Calculated properties

formula & symmetry & method & remark & mean electron mass [m_e] \\
\hline
Ba2Sr2P2O & I4/mmm & HSE06 & - & 0.27 \\
monoclinic MnBeTe₂ & Cm & r²SCAN & not the ground state & 1.43 \\
Bi2SeO6 & Ccce & r²SCAN & - & 0.49 \\
monoclinic Li₂HgS₂ & C2/m & r²SCAN & - & 0.49 \\
monoclinic Zn₂GeBr₆ & C2/c & r2SCAN+rVV10 & - & 0.75 \\
orthorhombic Ag₅(PO₄)F₂ & Amm2 & r²SCAN & - & 0.45 \\
cubic Rb₃TaS₄ & I-43m & AM05 & - & 0.90 \\
orthorhombic PtAt₂Br₂ & Cmmm & r2SCAN+rVV10 & - & 0.30 \\